DFT results

According to r2SCAN meta-GGA, BaO9Si4 (Pbcm) has a volume of the conventional unit cell (Z = 4) of 829.4 Å³.
At the r²SCAN+U level, KSbO3-type Bi3Cr3O11 shows a volume of the conventional unit cell of 770.4 Å³ and a number of atoms in the cell of 68.
At the r²SCAN+rVV10 level, Ga4AlN5 (P-4m2) shows a volume of the conventional unit cell of 222.4 Å³, a number of formula units Z of 2 and a volume per atom of 11.12 Å³.
According to DFT (PBEsol), Cl4Cs3Rb (Im-3m) has a volume of the conventional unit cell of 525.0 Å³ and a number of atoms in the cell of 16.
At the PET-OMat-S (machine-learned potential) level, GeO3Si (R-3) shows a volume of the conventional unit cell (hexagonal axes, Z = 6) of 417.1 Å³.
At the r2SCAN meta-GGA level, BiOY (P4/nmm) shows a volume of the conventional unit cell (6 atoms) of 129.9 Å³ and a volume per atom of 21.65 Å³.
According to r²SCAN+rVV10, GaAlP2 (R3m) has a volume of the conventional unit cell (hexagonal axes) of 243.0 Å³ and a number of formula units Z of 3.
According to r²SCAN+rVV10, TlScTe2 (R-3m) has a volume of the conventional unit cell (hexagonal axes, 12 atoms) of 373.3 Å³.
According to PET-OMat-S (machine-learned potential), AgNi2Y3 (P4/mmm) has a volume of the conventional unit cell of 125.0 Å³, a number of formula units Z of 1 and a volume per atom of 20.83 Å³.
According to vdW-DF-cx, antifluorite CMg2 has a volume of the conventional unit cell (Z = 4) of 165.9 Å³.
According to r2SCAN meta-GGA, Al8Mn4U (I4/mmm) has a volume of the conventional unit cell (Z = 2) of 405.1 Å³.
According to PET-OMat-S (machine-learned potential), Ge7Si (P3m1) has a volume of the conventional unit cell of 187.2 Å³, a number of atoms in the cell of 8 and a volume per atom of 23.40 Å³.
At the r²SCAN+rVV10 level, Na3LaNp2Se6 (C2/m) shows a volume of the conventional unit cell (Z = 2) of 649.7 Å³ and a volume per atom of 27.07 Å³.
At the DFT (PBEsol) level, Ba (P6/mmm) (remark: doubtful) shows a volume of the conventional unit cell (1 atom) of 57.53 Å³.
At the DFT (PBEsol) level, MnO2 (Pnnm) shows a volume of the conventional unit cell of 54.19 Å³ and a number of formula units Z of 2.
According to r²SCAN+D3(BJ), S2Te3Zn5 (R3m) has a volume of the conventional unit cell (hexagonal axes, 30 atoms) of 732.9 Å³.
At the r2SCAN meta-GGA level, B2NbRh2 (Cc) shows a volume of the conventional unit cell of 226.2 Å³, a number of atoms in the cell of 20 and a volume per atom of 11.31 Å³.
At the r2SCAN meta-GGA level, BaBe13 (P-3) shows a volume of the conventional unit cell (Z = 4) of 626.6 Å³.
According to PET-OMAD-S+D3(BJ) (machine-learned potential), AsBaCs2SbSr (Pmm2) has a volume of the conventional unit cell of 252.6 Å³, a number of formula units Z of 1 and a volume per atom of 42.09 Å³.
According to AM05, Ga3LaNi (I4mm) has a volume of the conventional unit cell of 182.6 Å³, a number of atoms in the cell of 10 and a volume per atom of 18.26 Å³.
At the HSE06 hybrid DFT level, HfZrSi (P63/mmc) shows a volume of the conventional unit cell of 111.0 Å³, a number of atoms in the cell of 6 and a volume per atom of 18.49 Å³.
At the HSE06 hybrid DFT level, Sc4InGaC2 (R-3m) shows a volume of the conventional unit cell (hexagonal axes) of 429.3 Å³, a number of formula units Z of 3 and a volume per atom of 17.89 Å³.
According to PET-OMat-S (machine-learned potential), CoZn (P6/mmm) has a volume of the conventional unit cell of 87.15 Å³ and a number of atoms in the cell of 6.
According to mBEEF, HfTa2Nb2 (C2/m) has a volume of the conventional unit cell of 180.9 Å³ and a number of atoms in the cell of 10.